Hf2Ag3In2 [C2/m, no. 12] / r2SCAN / number of electrons in occupied 5d states per Hf atom: 3.1 / occupied Hf 5d band center relative to the Fermi level: -1.74 eV / number of electrons in occupied 4d states per Ag atom: 9.8 / occupied Ag 4d band center relative to the Fermi level: -5.12 eV / number of electrons in occupied 5s states per In atom: 1.2 / occupied In 5s band center relative to the Fermi level: -6.25 eV
Al3P2As [P3m1, no. 156], P = 1 GPa / N12-SX / theoretical bandgap: 2.11 eV